Computed values

Formula	Symmetry	System	Functional	Result
P$_4$Si$_2$Sr$_3$	C2/c	at T = 300 K	r2SCAN+rVV10	third-order anharmonic force in classically sampled thermal configurations as a percent of the harmonic force 18; percent 4-phonon contribution to τ⁻¹ of heat-carrying phonons 7; Wigner coherence term as a percentage of total κ$_L$ 4
Sr2FeH6	Fm-3m	at 300 K	DFT (r2SCAN)	third-order anharmonic force in classically sampled thermal configurations as a percent of the harmonic force 18; percent 4-phonon contribution to τ⁻¹ of heat-carrying phonons 7; Wigner coherence term as a percentage of total κ$_L$ 1
N$_2$Sn	Pa$\bar{3}$	at T = 300 K	DFT (r2SCAN)	third-order anharmonic force in classically sampled thermal configurations as a percent of the harmonic force 12; percent 4-phonon contribution to τ⁻¹ of heat-carrying phonons 2; Wigner coherence term as a percentage of total κ$_L$ 0.00
YSiBO5	P31	at 600 K	DFT (r2SCAN)	third-order anharmonic force in classically sampled thermal configurations as a percent of the harmonic force 17; percent 4-phonon contribution to τ⁻¹ of heat-carrying phonons 16; Wigner coherence term as a percentage of total κ$_L$ 38
PaOI2	R3m	at 300 K	r2SCAN+rVV10	third-order anharmonic force in classically sampled thermal configurations as a percent of the harmonic force 16; percent 4-phonon contribution to τ⁻¹ of heat-carrying phonons 10; Wigner coherence term as a percentage of total κ$_L$ 0.00
CrVO4-type TiPO4	Cmcm	at 600 K	r2SCAN+U	third-order anharmonic force in classically sampled thermal configurations as a percent of the harmonic force 18; percent 4-phonon contribution to τ⁻¹ of heat-carrying phonons 9; Wigner coherence term as a percentage of total κ$_L$ 6
Bi$_2$Pb$_2$Te$_5$	P$\bar{3}$m1	at T = 300 K	r2SCAN+rVV10	third-order anharmonic force in classically sampled thermal configurations as a percent of the harmonic force 22; percent 4-phonon contribution to τ⁻¹ of heat-carrying phonons 17; Wigner coherence term as a percentage of total κ$_L$ 7
Hg2GeO4	Fddd	at 300 K	r2SCAN+rVV10	third-order anharmonic force in classically sampled thermal configurations as a percent of the harmonic force 18; percent 4-phonon contribution to τ⁻¹ of heat-carrying phonons 15; Wigner coherence term as a percentage of total κ$_L$ 9
Am$_2$Ge$_2$O$_7$	Fd$\bar{3}$m	at T = 300 K	DFT (r2SCAN)	third-order anharmonic force in classically sampled thermal configurations as a percent of the harmonic force 13; percent 4-phonon contribution to τ⁻¹ of heat-carrying phonons 4; Wigner coherence term as a percentage of total κ$_L$ 7
As$_3$Cd$_4$Cs	P4/mmm	at T = 300 K	r2SCAN+rVV10	third-order anharmonic force in classically sampled thermal configurations as a percent of the harmonic force 27; percent 4-phonon contribution to τ⁻¹ of heat-carrying phonons 17; Wigner coherence term as a percentage of total κ$_L$ 10
PtSnSe4	C2/m	at 600 K	r2SCAN+rVV10	third-order anharmonic force in classically sampled thermal configurations as a percent of the harmonic force 22; percent 4-phonon contribution to τ⁻¹ of heat-carrying phonons 9; Wigner coherence term as a percentage of total κ$_L$ 1
MoCr2Si6	C222	at 600 K	DFT (r2SCAN)	third-order anharmonic force in classically sampled thermal configurations as a percent of the harmonic force 16; percent 4-phonon contribution to τ⁻¹ of heat-carrying phonons 8; Wigner coherence term as a percentage of total κ$_L$ 4
AgSc5S8	F-43m	at 600 K	DFT (r2SCAN)	third-order anharmonic force in classically sampled thermal configurations as a percent of the harmonic force 28; percent 4-phonon contribution to τ⁻¹ of heat-carrying phonons 14; Wigner coherence term as a percentage of total κ$_L$ 19
F$_3$Ga$_2$O$_9$P$_3$	P6$_3$/m	at T = 300 K	DFT (r2SCAN)	third-order anharmonic force in classically sampled thermal configurations as a percent of the harmonic force 13
GaInTe$_4$Zn	I$\bar{4}$	at T = 300 K	r2SCAN+rVV10	third-order anharmonic force in classically sampled thermal configurations as a percent of the harmonic force 19; percent 4-phonon contribution to τ⁻¹ of heat-carrying phonons 9; Wigner coherence term as a percentage of total κ$_L$ 1
As$_2$La	P2$_1$/c	at T = 600 K	r2SCAN+rVV10	third-order anharmonic force in classically sampled thermal configurations as a percent of the harmonic force 27; percent 4-phonon contribution to τ⁻¹ of heat-carrying phonons 8; Wigner coherence term as a percentage of total κ$_L$ 7
BaCoV2O8	P-3	at 300 K	r2SCAN+U	third-order anharmonic force in classically sampled thermal configurations as a percent of the harmonic force 15; percent 4-phonon contribution to τ⁻¹ of heat-carrying phonons 8; Wigner coherence term as a percentage of total κ$_L$ 11
Sr2TmRuO6	P21/c	at 600 K	DFT (r2SCAN)	third-order anharmonic force in classically sampled thermal configurations as a percent of the harmonic force 21; percent 4-phonon contribution to τ⁻¹ of heat-carrying phonons 17; Wigner coherence term as a percentage of total κ$_L$ 29
Lu$_2$O$_5$Ti	Pnma	at T = 300 K	DFT (r2SCAN)	third-order anharmonic force in classically sampled thermal configurations as a percent of the harmonic force 14; percent 4-phonon contribution to τ⁻¹ of heat-carrying phonons 3; Wigner coherence term as a percentage of total κ$_L$ 8
Ba$_2$CaTe$_3$	P$\bar{3}$m1	at T = 300 K	r2SCAN+rVV10	third-order anharmonic force in classically sampled thermal configurations as a percent of the harmonic force 20; percent 4-phonon contribution to τ⁻¹ of heat-carrying phonons 11; Wigner coherence term as a percentage of total κ$_L$ 3
Mg2ZrO4	C2/m	at 600 K	DFT (r2SCAN)	third-order anharmonic force in classically sampled thermal configurations as a percent of the harmonic force 21; percent 4-phonon contribution to τ⁻¹ of heat-carrying phonons 18; Wigner coherence term as a percentage of total κ$_L$ 10
BMnO$_3$	C2/c	at T = 600 K	r2SCAN+U	third-order anharmonic force in classically sampled thermal configurations as a percent of the harmonic force 19; percent 4-phonon contribution to τ⁻¹ of heat-carrying phonons 9; Wigner coherence term as a percentage of total κ$_L$ 8
BaCuScSeTe$_2$	Cmcm	at T = 600 K	r2SCAN+rVV10	third-order anharmonic force in classically sampled thermal configurations as a percent of the harmonic force 29; percent 4-phonon contribution to τ⁻¹ of heat-carrying phonons 16; Wigner coherence term as a percentage of total κ$_L$ 18
Ca$_3$O$_6$Te	R$\bar{3}$	at T = 300 K	DFT (r2SCAN)	third-order anharmonic force in classically sampled thermal configurations as a percent of the harmonic force 14; percent 4-phonon contribution to τ⁻¹ of heat-carrying phonons 3; Wigner coherence term as a percentage of total κ$_L$ 4